Task: estimate the DFT (r2SCAN) result for Ca(AsF6)(BF4) [Pnma].
Answer: electron density of states mass 1.3 m_e, effective density of conduction states at 300 K 3.5e+19 per cm³, distance to the next conduction band 0.23 eV, hole mass 20 m_e, hole density of states mass 11 m_e and effective density of valence states at 300 K 9.4e+20 per cm³

Q: What does DFT (r2SCAN) give for RuMo2S4 [P-1]?
A: The electron density of states mass is 0.89 m_e, the effective density of conduction states at 300 K is 2.1e+19 per cm³, the distance to the next conduction band is 0.49 eV, the hole mass is 0.96 m_e, the hole density of states mass is 1.3 m_e and the effective density of valence states at 300 K is 3.5e+19 per cm³.

Task: estimate the DFT (r2SCAN) result for CaIrSiO6 [P-31c].
Answer: electron density of states mass 3.2 m_e, effective density of conduction states at 300 K 1.5e+20 per cm³, distance to the next conduction band of its spin 0.00 eV, hole mass 4.5 m_e, hole density of states mass 4.4 m_e and effective density of valence states at 300 K 2.3e+20 per cm³

Q: What does r2SCAN+rVV10 give for Na2ErScTe4 [P2/m]?
A: The electron density of states mass is 1.3 m_e, the effective density of conduction states at 300 K is 3.5e+19 per cm³, the distance to the next conduction band is 0.00 eV, the hole mass is 0.48 m_e, the hole density of states mass is 0.87 m_e and the effective density of valence states at 300 K is 2e+19 per cm³.